Computed values

Within r²SCAN+U, NiCoF6 (space group P21/c, no. 14) is found to have an energy of formation of -1.96 eV/atom. BaP3 (space group C2/m, no. 12) was studied in r²SCAN, where its energy of formation equals -0.80 eV/atom. Within r²SCAN+rVV10, CaBiO2Cl (space group Cmcm, no. 63) is found to have an energy of formation of -2.27 eV/atom. Within r²SCAN+rVV10, SBrCl3 (space group Pc, no. 7) is found to have an energy of formation of -0.22 eV/atom.